Simulation summary

Formula; Space group; Theory; Remark; Result
Sc2FeRuCo4C2; I4/mmm, tetragonal; PBEsol; another spin order may be lower; magnetic moment per formula unit 1.94 μB
KCaAu10; Pmmm; r2SCAN; -; magnetic moment 0.00 μB/formula unit